First-principles data

1. monoclinic Ti4K2O9 (C2/m): r2SCAN meta-GGA volume of the unit cell (Z = 4) 797.4 Å³
2. KLiSeCl6 (P312): r2SCAN+rVV10 volume of the unit cell (9 atoms) 240.0 Å³, volume per atom 26.67 Å³
3. rhombohedral YKS2 (R-3m): DFT (PBE) volume of the unit cell (hexagonal axes) 313.0 Å³, number of atoms in the cell 12
4. Mg2NbPd3 (P4/mmm): r2SCAN meta-GGA volume of the unit cell (Z = 1) 94.45 Å³
5. Hg4GeSTe4 (I4mm): SevenNet-0 (machine-learned potential) volume of the unit cell 590.9 Å³, number of atoms in the cell 20, volume per atom 29.55 Å³
6. monoclinic SbF5 (C2/c): rev-vdW-DF2 volume of the unit cell 354.5 Å³, number of atoms in the cell 24
7. tetragonal OsSc2B2 (P4/mbm): DFT (PBE) volume of the unit cell 128.1 Å³, number of atoms in the cell 10, volume per atom 12.81 Å³
8. tetragonal Sn6Ru4Ce (I-42m): r2SCAN meta-GGA volume of the unit cell 463.9 Å³, number of atoms in the cell 22
9. tetragonal AgRb2F4 (I4/mmm): r2SCAN meta-GGA volume of the unit cell 266.0 Å³, number of formula units Z 2, volume per atom 19.00 Å³
10. orthorhombic Ni3Co (Pmm2): r2SCAN meta-GGA volume of the unit cell (4 atoms) 42.28 Å³
11. hexagonal ZnCsAs (P-6m2): PET-OMat-S (machine-learned potential) volume of the unit cell 95.98 Å³, number of formula units Z 1
12. cubic CuNi (Pm-3m): DFT-LDA volume of the unit cell (2 atoms) 20.89 Å³, volume per atom 10.44 Å³
13. tetragonal Ti3HfSr4O12 (I41/a): HSE06 hybrid DFT volume of the unit cell (160 atoms) 1965 Å³
14. rock-salt LaS (Fm-3m): PET-MAD-S 1.6 (machine-learned potential) volume of the unit cell (Z = 4) 204.8 Å³
15. Au (Fm-3m): rSCAN volume of the unit cell 70.13 Å³, number of atoms in the cell 4, volume per atom 17.53 Å³
16. orthorhombic BePt2 (Cmcm): r2SCAN meta-GGA volume of the unit cell (Z = 4) 153.6 Å³